DFT results

r2SCAN+rVV10 run on ScCrTaO7 (C2/c) finished: heat of formation = -2.76 eV per atom
r2SCAN+rVV10 run on Ir(111)/HgIn(01-12) junction finished: work of separation per unit area = 3.05 J/m², minimum atom–atom distance between film and substrate = 2.71 Å, CPD = 1.52 eV
r2SCAN run on MnPt5Cu4 (Pmma, No. 51) finished: Bader volume averaged over Mn sites = 9.7 Å3, Bader volume averaged over Pt sites = 17.4 Å3, Bader volume averaged over Cu sites = 10.0 Å3
r2SCAN run on Ca3Y2Sb3O14 (C2/m) finished: Ca 3d contribution to N(E_F) in states per eV per Ca atom = 0.020, Y 4d contribution to N(E_F) in states per eV per Y atom = 0.023, Sb 5s contribution to N(E_F) in states per eV per Sb atom = 0.001, Sb 5p contribution to N(E_F) in states per eV per Sb atom = 0.003, O 2p contribution to N(E_F) in states per eV per O atom = 0.33
r2SCAN run on La3Ir2Pd2Ge4 (Immm) finished: σ_abs/V for a small spherical nanoparticle in water at λ = 400–700 nm = 15 μm²/μm³, σ_abs/V for a small spherical nanoparticle in water at λ = 700–1350 nm = 6.2 μm²/μm³
MACE-MPA-0 (machine-learned potential) run on LuZr3N4 (Pm-3m, No. 221) finished: arithmetic mean of the Voigt and Reuss shear moduli = 153.0 GPa, VRH-averaged elastic modulus E = 380.4 GPa, elastic stiffness constant C11 = 503.4 GPa, elastic stiffness constant C12 = 119.1 GPa, elastic stiffness constant C44 = 131.2 GPa, polycrystalline Poisson's ratio ν (Hill average) = 0.243
r2SCAN+U+rVV10 run on MnSn3Br6Cl2 (C2/m, No. 12) finished: calculated bandgap energy = 2.28 eV
r2SCAN+rVV10 run on Y6Ge2TeSe3 (C2/m, No. 12) finished: N(E_F) with SOC = 0.28 per eV per atom
r2SCAN+rVV10 run on RhOF (Pmmn), at 300 K finished: lattice contribution to the thermal conductivity along a within one grain of size 100 nm = 70 W/(m K), lattice thermal conductivity along the b axis within a single 100 nm grain = 26 W/(m K), lattice thermal conductivity along the c axis within a single 100 nm grain = 3.5 W/(m K)
optB88-vdW run on Pt6CuSb (Fm-3m) finished: calculated bandgap energy = 0.00 eV
r2SCAN run on Ag3Zn2 (C2/m, No. 12) finished: density of states at the Fermi level = 0.24 per eV per atom
r2SCAN run on Co2Ni4Cu (R-3m) finished: spin polarization of the current (negative for minority spin) = 41 %, minimum directional plasma frequency = 5.54 eV, maximum plasma frequency over all directions = 7.51 eV, resistivity–MFP product = 5.9 10⁻¹⁶ Ω m², ρλ along the best axis = 4.7 10⁻¹⁶ Ω m², resistivity scaling figure of merit ρ_0 × λ (worst axis) = 12.9 10⁻¹⁶ Ω m²